First-principles data

Task: estimate the hybrid DFT (HSE06) result for Mg₄CdZn₃O₈ in Pm.
Answer: calculated widest gap near the Fermi level 3.073 eV and calculated gap between filled and empty levels 3.073 eV

Q: What does vdW-DF2 give for v_Te× in Zn₃S₂Te in Imm2 (periodic cell with 30 atoms)?
A: The calculated widest gap near the Fermi level is 1.768 eV and the calculated gap between filled and empty levels is 1.768 eV.

Q: What does DFT-PBEsol give for Cl_S (3-fold site) in a sheet of ZrS₃ (8.33% Cl doping) (remark: doubtful)?
A: The calculated widest gap near the Fermi level is 0.208 eV.

Q: What does hybrid DFT (HSE06) give for Cs2Sn2O3 in R-3m?
A: The calculated widest gap near the Fermi level is 1.731 eV and the calculated gap between filled and empty levels is 1.731 eV.

Task: estimate the hybrid DFT (HSE06) result for Sc_Cu (site 1 of 2) in kesterite Cu₂ZnSnSe₄ in I4̄ (1 of 10 replaced) (remark: doubtful).
Answer: calculated widest gap near the Fermi level 0.569 eV
In experiments on undoped Cu2ZnSnSe4 (I-4), the band gap is 1.0 eV (direct).

Task: estimate the DFT (r2SCAN) result for Hᵢ× in Ca₅CoO₆ in C2/m (periodic cell with 36 atoms) (remark: doubtful: two programs disagree under PBEsol).
Answer: calculated widest gap near the Fermi level 1.011 eV and calculated gap between filled and empty levels 0.263 eV

Q: What does hybrid DFT (HSE06) give for Ag_Ga in cubic GaSb (6.25% Ag doping)?
A: The calculated widest gap near the Fermi level is 0.488 eV and the calculated gap between filled and empty levels is 0.000 eV.
Measurements on undoped GaSb (cubic, F-43m) find a band gap of 0.7 eV (300 K).

Q: What does DFT-PBEsol give for Zn₂In₃AlO₈ in R3̄m?
A: The calculated widest gap near the Fermi level is 1.651 eV and the calculated gap between filled and empty levels is 1.651 eV.